1. cubic Cu3B7O13Cl: r2SCAN+U minimum boron–oxygen bond distance d_min 1.42 Å, minimum copper–oxygen bond distance d_min 1.99 Å, minimum copper–chlorine bond distance d_min 2.98 Å
2. BaNi2Cu3 in P6/mmm: PET-OMat-S (machine-learned potential) isotropic shear modulus μ (Hill approximation) 34.93 GPa, VRH-averaged elastic modulus E 92.39 GPa, elastic modulus C11 110.9 GPa, elastic modulus C12 62.11 GPa, elastic modulus C13 72.48 GPa, elastic modulus C33 164.7 GPa
3. Al3 Ru1 Sc10 in P63/mmc, hexagonal: r²SCAN Al quadrupolar coupling magnitude 5.22 MHz, highest-frequency Al NQR line 1.55 MHz
4. Ag1 K1 Sb1 Se3 in P21/m, monoclinic: r2SCAN+rVV10 ε″ (interband, 3 eV) 7.8, ε″ (interband, 5 eV) 7.8
5. TiIrRhCd in F-43m: PET-OMat-S (machine-learned potential) (remark: without LO-TO splitting) highest phonon wavenumber at q = 0 (without LO–TO splitting) 198 cm⁻¹
6. Ba1 O8 P2 Pd1 in C2/m, monoclinic, V_O center, 4i site at (0.32, 0, 0.88): r2SCAN with HSE06 band edges (remark: further charges may be stable) unpaired electron count at charge +2 0.00, unpaired electron count at charge +1 1, unpaired electron count at charge 0 0.00
7. As1 B3 N2 in I-4m2, tetragonal: DSH calculated band gap 1.71 eV
8. C20H31N8O11V3Zn2 in P1, triclinic, (010) slab, terminated by a half-occupied layer of H, with N beneath, from the bulk band edges: r2SCAN+rVV10 surface ionization energy 6.23 eV
9. NdScO3 in Pnma, holes: r2SCAN+SOC peak relaxation-time-normalized power factor at 300 K 18 ×10¹⁰ W/(m K² s), peak relaxation-time-normalized power factor at 600 K 29 ×10¹⁰ W/(m K² s), peak relaxation-time-normalized power factor at 900 K 30 ×10¹⁰ W/(m K² s)
10. ordered BaTe0.75Se0.25 in Pmmm, orthorhombic: r2SCAN+rVV10 minimum barium–selenium bond distance d_min 3.37 Å, minimum barium–tellurium bond distance d_min 3.44 Å
11. Cu9Ga4 in P-43m, dilute Mg solute: r²SCAN (remark: it replaces Ga; with a chemical potential of -0.27 eV for the replaced atom) solution enthalpy referenced to the pure solute element -0.20 eV
12. Co1 Cu1 Pt8 in Cmmm, orthorhombic: EAM (force field) polycrystalline transverse sound velocity 1.852 km s⁻¹, θ_D from the mean sound velocity 257.2 K
13. As1 Co1 La1 N1 in P4/nmm, tetragonal: r²SCAN ε″ (interband, 0.5 eV) 5.5, ε″ (interband, 0.75 eV) 3.7, ε″ (interband, 1 eV) 4.1, ε″ (interband, 1.25 eV) 4.1, ε″ (interband, 1.5 eV) 5.7, ε″ (interband, 2 eV) 5.4
14. CoPdSb2 in P-3m1, (10-10) surface, 17.1 Å film: PET-OMat-S (machine-learned potential) surface formation energy 0.77 J m⁻²
15. Cu1 Si1 Ti1 in Pnma, orthorhombic: r²SCAN highest phonon energy ħω_max 50 meV
16. O6 Pt3 Zn1 in Cmmm, orthorhombic, F_O center, Wyckoff position 4j (0, 0.15, 0.5), chemical potentials set by the decomposition products: r2SCAN with HSE06 band edges (remark: further charges may be stable) defect formation energy at the valence band maximum (q = +1) 1.25 eV, defect formation energy at the valence band maximum (q = 0) 1.82 eV
17. O1 Sc2 in P-3m1, trigonal, (11-20) slab, 4.8 Å thin film: LDA D(E) averaged from about 0.2 eV below to about 0.2 eV above E_F 1.250 states/eV per atom
18. Ag1 O1 in P42/mmc, tetragonal, (201) slab: r²SCAN surface formation energy 0.66 J m⁻²
19. O4 Sb1 Sc1 in P2/c, monoclinic: SevenNet-l3i5+D3(BJ) (machine-learned potential) lowest zone-center optical phonon frequency (negative if imaginary) 150.7 cm⁻¹
20. Ba2Ta2Se2OF2 in I4/mmm: PBEsol calculated band gap 0.00 eV
21. Cu2 Nb3 in I4/mmm, tetragonal: PBEsol lowest zone-center optical phonon frequency (negative if imaginary) 105.2 cm⁻¹, phonon contribution to the basal-plane electrical resistivity at 300 K 17.56 uOhm cm, phonon-induced electrical resistivity in the c direction at 300 K 23.04 uOhm cm, total EPC strength λ 0.478, electron mean free path λ (300 K) 6.203 nm
22. Ti1 Zn1 Zr4 in P4/mmm, tetragonal, (110) slab, 8.7 Å thin film: SG4 calculated band gap 0.00 eV
23. Ba2 Ge1 Se2 Te2 in P21/m, monoclinic: r2SCANh magnetization M 0.00 μB/atom
24. MoSi2-type Au2Al, spin-restricted: r²SCAN mass density 14.22 g/cm³, atomization energy per atom 3.79 eV per atom, total density of states (TDOS) at E_F 0.221 per eV per atom
25. C8H9NOS in P-1, triclinic: r2SCAN+rVV10 principal EFG component V_zz at the O site 16.4 ×10²¹ V/m², electric field gradient asymmetry η at the oxygen nucleus 0.47, O quadrupolar coupling magnitude 10.1 MHz, highest-frequency O NQR line 2.92 MHz, principal EFG component V_zz at the N site -7.71 ×10²¹ V/m², electric field gradient asymmetry η at the nitrogen nucleus 0.41
26. monoclinic ZrO2 in P21/c, monoclinic, Y_Zr–Ca_Zr pair: HSE06 total magnetisation (charge state -3) 0 μ_B
27. Mg1 O5 Se2 in Pbcn, orthorhombic, Al_Mg center, at the chemical potential limit most favorable to the defect: r2SCAN with HSE06 band edges defect formation energy at the valence band maximum (q = +1) -1.17 eV, defect formation energy at the valence band maximum (q = 0) 1.44 eV, defect formation energy at the valence band maximum (q = -1) 4.82 eV
28. Cu1 Mg1 O8 P2 Sr1 in P-1, triclinic: r²SCAN elastic constant C45 0.8 GPa, elastic constant C46 -0.5 GPa, elastic constant C56 5.9 GPa
29. Bi1 O6 Sb1 Sr1 in P312, trigonal: PBEsol bulk modulus K 88 GPa
30. Ge1 La1 Mn1 in P4/nmm, tetragonal, Mn_La× center, 24-atom cell, μ_i = μ_i(pure element): LDA (remark: doubtful: it includes the strain energy of another functional's geometry) formation energy E_f 2.32 eV
31. Al1 Fe2 in C2/m, monoclinic: r²SCAN ⟨V_Bader⟩(Fe) 14.1 Å3, ⟨V_Bader⟩(Al) 9.3 Å3
32. a-Sb57Se43 (at.%): r2SCAN+rVV10 (remark: a learned potential made the glass) ε_∞ 17.3, static relative permittivity 39.8